Crystal & Space group & Case & Functional & Remark & Substitution energy [eV] \\
\hline
IrNb & No. 123 & Ca atom occupying a Nb lattice site, 1 in 16 & DFT-HSE06 & doubtful & 2.3 \\